Computed values

Q: What does r2SCAN+rVV10 give for orthorhombic CoNa₂Se₂ [Ibam, no. 72]?
A: The unit cell volume (20 atoms) is 449.4 Å³ and the volume per atom is 22.47 Å³.

Q: What does DFT-r2SCAN give for Sr3WN4 [Pmn21]?
A: The conventional cell volume (Z = 2) is 310.4 Å³ and the volume per atom is 19.40 Å³.